Simulation summary

Task: estimate the r2SCAN result for Ta$_{2}$Fe$_{3}$Ga (space group P6$_{3}$/mmc).
Answer: formation energy -0.2 eV atom⁻¹